r²SCAN gives KSr2PuO6 (P21/c) a density-of-states mass of conduction electrons of 18 mₑ, an effective density of states in the conduction band at room temperature of 1.9e+21 cm⁻³, a CB1–CB2 separation within the CBM spin channel of 0.00 eV, an energy separation to the opposite-spin conduction band minimum of 0.14 eV, a hole effective mass mh* of 4.0 mₑ and a hole DOS effective mass of 2.1 mₑ. r²SCAN predicts that CaZrTeO6 (P312) has a density-of-states mass of conduction electrons of 0.59 mₑ, an effective density of states in the conduction band at room temperature of 1.1e+19 cm⁻³, a CB1–CB2 separation of 2.44 eV, a hole effective mass mh* of 7.6 mₑ, a hole DOS effective mass of 21 mₑ and an effective DOS Nv (T = 300 K) of 2.4e+21 cm⁻³. r²SCAN predicts that TmAuSn (F-43m) has a density-of-states mass of conduction electrons of 1.4 mₑ, an effective density of states in the conduction band at room temperature of 4.1e+19 cm⁻³, a CB1–CB2 separation of 1.95 eV, a hole effective mass mh* of 0.32 mₑ, a hole DOS effective mass of 1.2 mₑ and an effective DOS Nv (T = 300 K) of 3.2e+19 cm⁻³. r²SCAN predicts that K3AmSb2O6 (P-3m1) has a density-of-states mass of conduction electrons of 1.8 mₑ, an effective density of states in the conduction band at room temperature of 5.9e+19 cm⁻³, a CB1–CB2 separation within the CBM spin channel of 1.11 eV, an energy separation to the opposite-spin conduction band minimum of 1.00 eV, a hole effective mass mh* of 8.0 mₑ and a hole DOS effective mass of 8.6 mₑ. r²SCAN gives Y3Ga5SiO14 (P3) a density-of-states mass of conduction electrons of 0.40 mₑ, an effective density of states in the conduction band at room temperature of 6.3e+18 cm⁻³, a CB1–CB2 separation of 1.49 eV, a hole effective mass mh* of 6.8 mₑ, a hole DOS effective mass of 14 mₑ and an effective DOS Nv (T = 300 K) of 1.3e+21 cm⁻³. r2SCAN+rVV10 gives Zr(IO3)4 (P4/n) a density-of-states mass of conduction electrons of 1.3 mₑ, an effective density of states in the conduction band at room temperature of 3.7e+19 cm⁻³, a CB1–CB2 separation of 0.23 eV, a hole effective mass mh* of 5.9 mₑ, a hole DOS effective mass of 14 mₑ and an effective DOS Nv (T = 300 K) of 1.3e+21 cm⁻³. r2SCAN+rVV10 predicts that Tl3LaSm2S6 (C2/m) has a density-of-states mass of conduction electrons of 3.5 mₑ, an effective density of states in the conduction band at room temperature of 1.7e+20 cm⁻³, a CB1–CB2 separation of 0.04 eV, a hole effective mass mh* of 0.39 mₑ, a hole DOS effective mass of 0.41 mₑ and an effective DOS Nv (T = 300 K) of 6.5e+18 cm⁻³. r2SCAN+rVV10 gives RbUO3I (P21/m) a density-of-states mass of conduction electrons of 19 mₑ, an effective density of states in the conduction band at room temperature of 2.1e+21 cm⁻³, a CB1–CB2 separation of 0.01 eV, a hole effective mass mh* of 1.9 mₑ, a hole DOS effective mass of 2.4 mₑ and an effective DOS Nv (T = 300 K) of 9.6e+19 cm⁻³. r²SCAN predicts that SrWON2 (Pca21) has a density-of-states mass of conduction electrons of 1.4 mₑ, an effective density of states in the conduction band at room temperature of 4e+19 cm⁻³, a CB1–CB2 separation of 0.00 eV, a hole effective mass mh* of 1.6 mₑ, a hole DOS effective mass of 6.1 mₑ and an effective DOS Nv (T = 300 K) of 3.8e+20 cm⁻³. r2SCAN+rVV10 gives Rb2MgAt4 (I4/mmm) a density-of-states mass of conduction electrons of 0.30 mₑ, an effective density of states in the conduction band at room temperature of 4.2e+18 cm⁻³, a CB1–CB2 separation of 1.18 eV, a hole effective mass mh* of 1.4 mₑ, a hole DOS effective mass of 2.9 mₑ and an effective DOS Nv (T = 300 K) of 1.2e+20 cm⁻³. r2SCAN+U gives LuCu3Fe4O12 (Im-3) a density-of-states mass of conduction electrons of 28 mₑ, an effective density of states in the conduction band at room temperature of 3.8e+21 cm⁻³, a CB1–CB2 separation within the CBM spin channel of 0.00 eV, a hole effective mass mh* of 2.4 mₑ, a hole DOS effective mass of 4.6 mₑ and an effective DOS Nv (T = 300 K) of 2.5e+20 cm⁻³. r2SCAN+rVV10 gives K3NpSb2Te6 (C2/m) a density-of-states mass of conduction electrons of 1.2 mₑ, an effective density of states in the conduction band at room temperature of 3.2e+19 cm⁻³, a CB1–CB2 separation within the CBM spin channel of 0.11 eV, a hole effective mass mh* of 38 mₑ, a hole DOS effective mass of 12 mₑ and an effective DOS Nv (T = 300 K) of 1e+21 cm⁻³. r²SCAN gives BaSm2ZnO5 (Pnma) a density-of-states mass of conduction electrons of 1.2 mₑ, an effective density of states in the conduction band at room temperature of 3.2e+19 cm⁻³, a CB1–CB2 separation of 0.00 eV, a hole effective mass mh* of 1.0 mₑ, a hole DOS effective mass of 1.7 mₑ and an effective DOS Nv (T = 300 K) of 5.6e+19 cm⁻³. r²SCAN gives CaY2PtO6 (P21/c) a density-of-states mass of conduction electrons of 7.2 mₑ, an effective density of states in the conduction band at room temperature of 4.8e+20 cm⁻³, a CB1–CB2 separation of 0.00 eV, a hole effective mass mh* of 1.8 mₑ, a hole DOS effective mass of 1.7 mₑ and an effective DOS Nv (T = 300 K) of 5.6e+19 cm⁻³. r²SCAN gives K4AmO4 (C2/m) a density-of-states mass of conduction electrons of 1.8 mₑ, an effective density of states in the conduction band at room temperature of 6e+19 cm⁻³, a CB1–CB2 separation within the CBM spin channel of 0.54 eV, an energy separation to the opposite-spin conduction band minimum of 0.03 eV, a hole effective mass mh* of 1.2 mₑ and a hole DOS effective mass of 3.2 mₑ. r2SCAN+rVV10 predicts that TlNpH2F8 (P-1) has a density-of-states mass of conduction electrons of 14 mₑ, an effective density of states in the conduction band at room temperature of 1.3e+21 cm⁻³, a CB1–CB2 separation within the CBM spin channel of 0.14 eV, an energy separation to the opposite-spin conduction band minimum of 0.51 eV, a hole DOS effective mass of 26 mₑ and an effective DOS Nv (T = 300 K) of 3.3e+21 cm⁻³.